DFT results

HISS run on chalcopyrite CdSnAs2 finished: unit cell volume = 445.1 Å³, number of formula units Z = 4